formula, symmetry, case, theory, remark, result
amorphous Si27.5Na11.8O60.8, -, -, r2SCAN+rVV10, a learned potential made the glass, harmonic heat capacity (500 K) 1.00 J/(g K); harmonic heat capacity (600 K) 1.06 J/(g K)
Co6VSi4, P-6m2, -, DFT-PBEsol, -, density of states within about 0.4 eV of the Fermi level 0.976 states/eV per atom; spin polarisation near the Fermi level 23.51 %; largest spin moment on one atom 0.991 μB
Mg2CoSn, P63/mmc, -, SevenNet-0 (machine-learned potential), -, shear modulus (Hill average) 31.68 GPa; Young's modulus (Hill average) 85.02 GPa; elastic constant C11 128.0 GPa; elastic constant C12 89.62 GPa; elastic constant C13 51.99 GPa; elastic constant C33 164.1 GPa
YPt2(100) [Fd-3m] on top of SiO2(001) [I-42d], -, -, r2SCAN+rVV10 with HSE06 band edges, this method failed a lab check: a barrier's change between two metals on one substrate, electron barrier 1.90 eV; hole barrier 5.93 eV
TeS2, R-3m, -, HSE06+D3, -, lowest optical phonon at the zone centre (negative if imaginary) -77.70 cm⁻¹
AsSe2, C2/m, electrons, r2SCAN + spin-orbit coupling, "The undoped crystal's own electrons and holes change the coefficient by 10 μV/K or more up to 10¹⁹ per cm³ at 900 K, and the second set's often at heavier doping and lower temperature too. Those values hang on the gap, and on giving electrons and holes the same relaxation time. r2SCAN usually makes a gap too narrow. HSE06 gives these bands a gap of 1.06 eV", Seebeck coefficient at 900 K (doping 1e+18 per cm³) -152 μV/K; Seebeck coefficient at 900 K (doping 1e+19 per cm³) -440 μV/K; Seebeck coefficient at 900 K (doping 1e+20 per cm³) -276 μV/K; Seebeck coefficient at 900 K (doping 1e+21 per cm³) -102 μV/K
Sr3W2O9, C2/c, at 300 K, DFT-r2SCAN, -, lattice thermal conductivity 1.7 W/(m K); isotopically pure lattice thermal conductivity 1.7 W/(m K); lattice thermal conductivity in 100 nm grains 1.6 W/(m K); lattice thermal diffusivity 0.67 mm²/s; isochoric heat capacity 2.51 MJ/(m³ K); heat capacity weighted anharmonic linewidth percent of frequency 4.3
ErAs in contact with Si(111), -, -, r2SCAN with HSE06 band edges, this method failed its lab check; 4f levels left out, electron barrier 0.05 eV; hole barrier 1.07 eV
Pb3CdSn2Te6, Pm, "neutral v_Te defect (next to 3 Pb and 3 Sn), 24-atom cell, from the pure elements", DFT-HSE06, doubtful: it includes the strain energy of another functional's geometry, defect formation energy 1.95 eV
Sr4TeSe3, P4/mmm, -, SevenNet-l3i5 (machine-learned potential), -, shear modulus (Hill average) 18.27 GPa; Young's modulus (Hill average) 47.10 GPa; elastic constant C11 60.44 GPa; elastic constant C12 34.30 GPa; elastic constant C13 17.08 GPa; elastic constant C33 77.53 GPa
Li3Ce3PuSe8, R-3m, -, r2SCAN+rVV10, -, net moment 0.47 μB/atom
C18H16BrFO2, P1, -, r2SCAN+rVV10, -, volume 10.1 Å³/atom
MnPtAl, P63/mmc, "u: 3.0, double counting: fixed, bands: pbesol, kelvin: 600", PBEsol+DMFT at 600 K with U = 3 eV and a fixed double counting, -, "magnetic ions' share of the states at the poorer edge of the gap by DMFT, taken as 0 if there is no gap or a wide band sets it 0.00 %"
Ag4Au4Sn, I4/mmm, -, DFT-r2SCAN, -, mean Bader basin volume (Ag) 16.5 Å³; mean Bader basin volume (Au) 19.4 Å³; mean Bader basin volume (Sn) 18.4 Å³
CsRbSeS, P3m1, -, DFT-HSE06, -, calculated least direct gap 2.57 eV; calculated band gap with spin-orbit coupling 2.11 eV
LiPuBr3, P21/m, -, r2SCAN+rVV10, -, energy above hull 50 meV/atom; cohesive energy 3.69 eV/atom; density 5.60 g/cm³; formation energy with spin-orbit coupling -1.694 eV/atom
Th2PdSi3, Fmmm, -, r2SCAN+rVV10, -, shear modulus 76 GPa; Young's modulus 192 GPa
Hf2S, P63/mmc, (10-11) surface plane, r2SCAN+rVV10, -, surface energy 2.16 J/m2
Ga2SiS, I-42d, -, Boltzmann equation in r2SCAN, -, "share of the lattice thermal conductivity that is tunnelling between modes at 300 K by the Boltzmann equation in r2SCAN 1.38 %; ratio of the best direction's lattice thermal conductivity to the worst's at 300 K by the Boltzmann equation in r2SCAN 1.05; lattice thermal conductivity in its worst direction at 300 K by the Boltzmann equation in r2SCAN 12.91 W/(m K); mean width of the phonons, as a share of their frequency, at 300 K by the Boltzmann equation in r2SCAN 1.45 %; mean lattice thermal conductivity in r2SCAN at 300 K 13.11 W/(m K)"
YHfGe2N5, C2/m, -, DFT-r2SCAN, -, volume 14.8 Å³/atom
BaY2Se4, Cmcm, -, r2SCAN+rVV10 shifted to the HSE06 gap, -, calculated onset above band gap 0.71 eV; onset of direct absorption at 10 per μm 3.37 eV; direct absorption at 589 nm 0.13 per μm; efficiency of an ideal solar cell 0.5 μm thick by direct absorption 10.3 %
ZnInGaTe2Se2, P1, negative charge carriers (e⁻), HSE06 + spin-orbit coupling, -, highest power factor over relaxation time (300 K) 3.9 ×10¹⁰ W/(m K² s); highest power factor over relaxation time (600 K) 15 ×10¹⁰ W/(m K² s); highest power factor over relaxation time (900 K) 31 ×10¹⁰ W/(m K² s)
C2H2F3NO, P212121, -, r2SCAN+rVV10, -, quadrupole coupling size (N) 4.04 MHz; highest NQR line (N) 3.53 MHz
PrRh2Si2, I4/mmm, -, DFT-r2SCAN, -, energy of formation -1.14 eV/atom